Calculations on B in place of Ge at the interface of NiGe(101) on Ge(111) (1.79×10¹⁴ per cm²) with DFT (r2SCAN) (remark: an idealized interface; this method failed its lab check) yield a solute segregation energy ΔE<sub>seg</sub> referenced to a bulk-like site in Ge of -0.42 eV, an interface segregation energy with respect to a bulk-like site in NiGe of -0.53 eV and an impurity energy in bulk NiGe relative to bulk germanium of 0.11 eV.
With hybrid DFT (HSE06), we obtain for As_N at the AlN/GaN(0001) interface (2.85×10¹⁴ atoms/cm²) an interface segregation energy with respect to a bulk-like site in GaN of 0.00 eV, an interface segregation energy with respect to a bulk-like site in AlN of -1.44 eV and an E(dopant in AlN) − E(dopant in GaN) of 1.44 eV.
With hybrid DFT (HSE06), we obtain for B in place of Si at the interface of PtSi(110) on Si(111) (1.3×10¹⁴ per cm²) (remark: an idealized interface; the same calculation in r2SCAN failed its lab check) a solute segregation energy ΔE<sub>seg</sub> referenced to a bulk-like site in Si of -0.99 eV, an interface segregation energy with respect to a bulk-like site in PtSi of -1.19 eV, an impurity energy in bulk PtSi relative to bulk silicon of 0.20 eV and a change in the conduction-band Schottky barrier with dopant segregation (doped − undoped) of 0.43 eV.
With DFT (r2SCAN), we obtain for the Si<sub>0.75</sub>Ge<sub>0.25</sub>/Si(001) heterostructure with an interfacial Ge or Si atom replaced by N (0.84×10¹⁴ atoms/cm²) (remark: another sort of site lies lower; the alloy is an ordered stand-in; a nearly equal site gives another shift) a solute segregation energy ΔE<sub>seg</sub> referenced to a bulk-like site in Si of -0.13 eV, an interface segregation energy with respect to a bulk-like site in Si<sub>0.75</sub>Ge<sub>0.25</sub> of 0.02 eV and a change in the band discontinuities (Si<sub>0.75</sub>Ge<sub>0.25</sub> minus silicon) of 0.01 eV.